Simulation summary

1. BaAgSeF in P4/nmm: DFT (r2SCAN) linear thermal expansion coefficient αa at 300 K 26.0 ppm/°C, b-axis CTE at 300 K 26.0 ppm/°C, αc(300 K) 12.3 ppm/°C